{"compound": "HoPd2Pb", "space_group": "Fm-3m, No. 225", "method": "a learned potential, quasi-harmonic to first order, on a structure that the potential relaxed and DFT didn't", "mean linear thermal expansivity at 300 K calculated with a machine-learned force field (MLFF) [ppm/°C]": 17.6, "average linear CTE (300–1000 K, MLIP) [ppm/°C]": 17.8, "mean Grüneisen constant at 300 K using a machine-learned force field": 2.91, "α_V K_T (300 K, ML potential) [MPa/K]": 6.15, "MLIP-predicted coefficient of thermal expansion α_a at 300 K [ppm/°C]": 17.6, "α_b (300 K, MLIP) [ppm/°C]": 17.6}